Within PET-OMAD-S (machine-learned potential), orthorhombic FeSeS [Pmn2₁] is found to have a unit cell volume (Z = 2) of 86.45 Å³.

triclinic CuAgAl₂Te₄ [P1] was studied in PBEsol, where its unit cell volume (Z = 2) equals 456.8 Å³.

Within HSE06, monoclinic AuInSSe [Cm] (remark: doubtful: this method may have relaxed the cell to another structure than the given one) is found to have a unit cell volume of 223.7 Å³ and a number of atoms in the cell of 8.

Within r2SCAN, rocksalt GaAs is found to have a unit cell volume of 151.5 Å³, a number of formula units Z of 4 and a volume per atom of 18.94 Å³.